Simulation summary

Compound, Symmetry, Theory, ω_p [eV], Root mean square (RMS) electron velocity on the Fermi surface [×10⁵ m/s], ρλ [×10⁻¹⁶ Ω m²], min. plasma freq. [eV], Maximum Drude plasma frequency [eV], Product of bulk resistivity and mean free path (ρ_0λ) along the optimal axis [×10⁻¹⁶ Ω m²]
Ca2In2Mg3, "C2/m, No. 12", r2SCAN, 4.13, 6.73, 20.8, 2.61, 5.00, 16.5
Sc3PdZn2, P-3m1, r2SCAN, 4.55, 4.84, 12.0, 4.11, 4.76, 11.1
FeNb4P, "P4/mcc, No. 124", r2SCAN, 2.47, 2.15, 19.3, 2.21, 2.93, 14.7
PtRh6Zn, "C2/m, No. 12", r2SCAN, 3.55, 2.50, 10.9, 3.15, 3.77, 9.58